Computed values

intermetallic Rh₆CuAl₅ (Cmmm), (0 1 0) surface, 12.6 Å film by hybrid DFT (HSE06) => work function φ 4.78 eV
CaCu6Ge2 (Cmcm), (010) surface by DFT (r2SCAN) => work function φ 4.10 eV
calcium iron silicide CaFeSi (P4/nmm), (0 0 1) surface by DFT (r2SCAN) => work function φ 2.01 eV
ScAuIn, (11-20) film, about 9 Å thick by hybrid DFT (HSE06) => work function φ 4.44 eV
InZnGeAs₃ (Cm), (1 0 0) surface, InAs termination above Ge by r²SCAN+rVV10 => work function φ 3.91 eV
niobium(II) oxide (Pm-3m), (1 1 0) surface, 9.9 Å film by DFT (PBEsol) => work function φ 3.21 eV
intermetallic HfPt₂Au, (110) film, about 12 Å thick by mBEEF => work function φ 4.97 eV
BaHg (Pm-3m), (110) surface, ending in BaHg over BaHg by DFT (r2SCAN) => work function φ 2.49 eV
intermetallic Ba₂Pd₄In₃Sn (P-4m2), (1 0 1) surface, PdIn termination above PdIn and PdIn by DFT (r2SCAN) => work function φ 4.16 eV
hcp metallic silver (P6₃/mmc), (10-10) surface, Ag termination above Ag by DFT (r2SCAN) => work function φ 4.38 eV; vs measured: Ag (Fm-3m): work function = 4.3 eV (bulk)
Zr23S32 (P1), (001) surface, ending in Zr3S4 over Zr2S4 by DFT (r2SCAN) => work function φ 3.61 eV
intermetallic LaRh₃Ga₂ (P6/mmm), (20-21) surface by DFT (r2SCAN) => work function φ 4.02 eV